First-principles data

Task: estimate the Stillinger-Weber (force field) result for Cd4HgS3Te2 in R3m.
Answer: lowest optical phonon frequency at Γ (imaginary shown as negative) 35.28 cm-1

Q: What does r²SCAN+rVV10 give for orthorhombic C3H7NO7Zn in #19?
A: The Vzz at the N nucleus is 8.83 ×10²¹ V/m², the asymmetry parameter η of the N EFG tensor is 0.13, the size of the N NMR quadrupolar coupling CQ is 4.36 MHz, the frequency of the uppermost N NQR line is 3.42 MHz, the Vzz at the Zn nucleus is -1.61 ×10²¹ V/m² and the asymmetry parameter η of the Zn EFG tensor is 0.96.

Q: What does r²SCAN give for tetragonal Zr5Ru4Cu intermetallic in #123?
A: The L* (CIELAB colour) is 77, the a* value is 1, the yellowness (b*) is 5 and the C* (CIELAB color) is 5.

Task: estimate the r²SCAN+rVV10 with HSE06 band edges result for Cu(110)/ScNbO4(110), coincidence cell 3 (remark: this method failed a lab check: a barrier's change between two metals on one substrate).
Answer: ΦBn 0.765 eV and ΦBp 4.37 eV

Q: What does r²SCAN+rVV10 give for BaZn2As2 in Fddd?
A: The ⟨q_Bader⟩(Ba) is 1.37 e, the ⟨q_Bader⟩(Zn) is 0.50 e and the ⟨q_Bader⟩(As) is -1.18 e.

Task: estimate the r²SCAN+rVV10 result for monoclinic potassium thallium uranium chloride KTl2UCl8 in #10.
Answer: formation energy from the elements -1.76 eV/atom

Q: What does r²SCAN+rVV10 give for amorphous SiO2-MgO-Al2O3 (29.6 mol% MgO and 5.8 mol% Al2O3, balance SiO2) (remark: a learned potential made the glass)?
A: The mass density is 2.61 g/cm^3.

Q: What does r²SCAN + SOC give for triclinic ruthenium phosphide RuP3 in #2 (remark: The undoped crystal's own electrons and holes change the coefficient by 10 μV/K or more up to 10¹⁸ per cm³ at 900 K, and the second set's often at heavier doping and lower temperature too. Those values hang on the gap, and on giving electrons and holes the same relaxation time. r2SCAN usually makes a gap too narrow. HSE06 gives these bands a gap of 1.91 eV)?
A: The S (undoped, highest-σ direction, 600 K) is -240 μV K⁻¹, the S (undoped, highest-σ direction, 900 K) is -216 μV K⁻¹, the 600 K undoped thermopower along the axis of second-highest σ is -744 μV K⁻¹, the 900 K undoped thermopower along the axis of second-highest σ is -434 μV K⁻¹, the thermopower S at 600 K (undoped, direction of third-highest electrical conductivity) is -496 μV K⁻¹ and the thermopower S at 900 K (undoped, direction of third-highest electrical conductivity) is -252 μV K⁻¹.